{"compound": "Y₂Mo₃O₁₂ (yttrium molybdate)", "space_group": "C2/c", "method": "DFT-HSE06", "cell volume V (Z = 4) [Å³]": 916.6}
{"compound": "Ba₂CrPaS₆", "space_group": "P2₁/c", "method": "DFT-r2SCAN", "cell volume [Å³]": 491.8, "number of formula units Z": 2}
{"compound": "NiPd₂F₆", "space_group": "Pbca", "method": "r²SCAN+U", "volume of the conventional unit cell (Z = 4) [Å³]": 422.3}
{"compound": "NbMo", "space_group": "Cmmm", "method": "DFT-PBE", "conventional cell volume (Z = 2) [Å³]": 67.36}
{"compound": "Ti7AlN2", "space_group": "Fm-3m", "method": "DFT-r2SCAN", "unit cell volume [Å³]": 566.6, "number of formula units Z": 4}
{"compound": "SrMgAuSi₂", "space_group": "I4̄m2", "method": "DFT-HSE06", "unit cell volume (Z = 2) [Å³]": 204.6}
{"compound": "FeNi₇", "space_group": "Fm3̄m", "method": "DFT-r2SCAN", "cell volume V [Å³]": 341.8, "number of atoms in the cell": 32}
{"compound": "NbPt₃Se₆Te₂", "space_group": "P3m1", "method": "rev-vdW-DF2", "volume of the unit cell [Å³]": 269.5, "number of atoms in the cell": 12}
{"compound": "CrB-type YGe", "space_group": "Cmcm", "method": "DFT (LDA)", "unit cell volume (Z = 4) [Å³]": 171.0}
{"compound": "Li₃Ni₄O₈", "space_group": "C2/m", "method": "r²SCAN+U", "volume of the unit cell (Z = 2) [Å³]": 263.1}
{"compound": "Ba₂HgAl₂O₆", "space_group": "R3̄m", "method": "PBE+D3", "unit-cell volume (hexagonal axes) [Å³]": 566.6, "number of atoms in the cell": 33, "volume per atom [Å³]": 17.17}
{"compound": "K₄MgTe₃O₁₂", "space_group": "R3̄m", "method": "DFT-r2SCAN", "unit-cell volume (hexagonal axes) [Å³]": 862.8, "number of formula units Z": 3, "volume per atom [Å³]": 14.38}